[HSE06+D3] AgZn2InTe4 [I-4]: unit cell volume = 476.5 Å³, number of formula units Z = 2
[PET-OMat-S (machine-learned potential)] Mn6S4SeTe [Cm] (remark: not the ground state): unit cell volume = 582.7 Å³, number of atoms in the cell = 24
[vdW-DF-cx] WTaS4 [P-3m1]: unit cell volume (12 atoms) = 218.7 Å³
[r2SCAN] Lu3GaO6 [Cmc21]: unit cell volume = 500.0 Å³, number of formula units Z = 4
[PBE] Sr2HfSnO6 [P4/mbm]: unit cell volume (Z = 2) = 276.6 Å³
[r2SCAN] Sr5MgAl2(BO3)6 [R-3]: unit cell volume (hexagonal axes, Z = 3) = 1044 Å³, volume per atom = 10.88 Å³
[PBE] Pb2Rh2O5 [P4/mmm]: unit cell volume (Z = 1) = 126.8 Å³, volume per atom = 14.09 Å³
[r2SCAN+rVV10] GdTh2As2Te [P63/mmc]: unit cell volume = 334.2 Å³, number of formula units Z = 2
[r2SCAN+rVV10] CeCu3Cl8 [C2/m]: unit cell volume = 550.8 Å³, number of atoms in the cell = 24, volume per atom = 22.95 Å³
[r2SCAN] CaScH5 [C2/c]: unit cell volume = 280.0 Å³, number of formula units Z = 4
[r2SCAN] Be2Ta [P6/mmm]: unit cell volume = 34.08 Å³, number of formula units Z = 1
[r2SCAN] Tl2B4O5(OH)4·H2O [P-1]: unit cell volume (44 atoms) = 476.5 Å³
[r2SCAN+rVV10] MnGeCl4 [C2/m]: unit cell volume (12 atoms) = 287.3 Å³
[rVV10] SrCaI4 [P2/m]: unit cell volume = 254.5 Å³, number of atoms in the cell = 6, volume per atom = 42.42 Å³
[SevenNet-l3i5 (machine-learned potential)] NbTa8 [I4/mmm]: unit cell volume (18 atoms) = 329.7 Å³
[WC] Y6SnGeC2 [Fm-3m]: unit cell volume = 884.4 Å³, number of formula units Z = 4, volume per atom = 22.11 Å³